monoclinic C₆H₄Br₂ClN [P2₁/c] | r²SCAN+rVV10 | quadrupole coupling size (Cl) 69.8 MHz | highest NQR line (Cl) 35.0 MHz
cubic Co1 Ga1 Rh1 Ta1 [F4̄3m] | r2SCAN meta-GGA | states at the Fermi level 0.14 per eV per atom
triclinic C₂₆H₃₈Cl₂N₂O₄Ru₂ [P1̄] | r²SCAN+rVV10 | distance to the next valence band 0.73 eV
Rb3AgHg2F9 [P-3m1] | r2SCAN meta-GGA | sizes of spin moments (with spin-orbit coupling, Ag) 0.46 μB
Ag3Sn2Si3P6 [I-43m] | r2SCAN meta-GGA | r2SCAN gap without the coupling 0.36 eV
Pa2O4F [R-3m] | r2SCAN meta-GGA | absorption of a small sphere in water (400 to 700 nm) 0.88 μm²/μm³ | absorption of a small sphere in water (700 to 1350 nm) 7.1 μm²/μm³
rhombohedral Ca1 Co2 Si1 [R3̄m] | r2SCAN meta-GGA | magnetisation 0.50 T | spin polarisation at Fermi level 29 %
orthorhombic Rh1 Sr2 Zn1 [Amm2] | r2SCAN meta-GGA | interband ε2 (3 eV) 8.7 | interband ε2 (5 eV) 2.5
CuPSe [Pnma] | r2SCAN meta-GGA | reflectance (450 nm) 38 % | reflectance (550 nm) 37 % | reflectance (633 nm) 33 % | reflectance (650 nm) 33 %
Pd₀.₇₄₆Rh₀.₂₅₄ [Fm3̄m], random solid solution | r2SCAN meta-GGA | volume 15 Å³ per atom
monoclinic O3 Pb2 [P2₁/c] | r²SCAN+rVV10 | formation energy -1.2 eV per atom; vs lab value: formation enthalpy = -491.7 kJ/mol (298 K)
Mg7FeSi4O16 [P-1], at 300 K | r²SCAN+U | lattice thermal conductivity within one 100 nm grain (a) 7.1 W/(m K) | lattice thermal conductivity within one 100 nm grain (b) 6.7 W/(m K) | lattice thermal conductivity within one 100 nm grain (c) 3.3 W/(m K)